Calculated properties

Calculations on Fr4HfPo4 (space group I-42m, no. 121) with r2SCAN+rVV10 yield an electric field gradient Vzz at Po of 4.88 ×10²¹ V/m² and an EFG asymmetry parameter η at the Po site of 0.04.